DFT results

4H-SiC channel with an a-Hf0.7Be0.3O1.7 dielectric; r²SCAN with hybrid band edges (remark: a learned potential made the glass; this method failed a lab check: barrier for electrons); electron barrier: 1.211 eV
V3C (space group Pmmn); PET-OMAD-S (machine-learned potential); bulk modulus: 204 GPa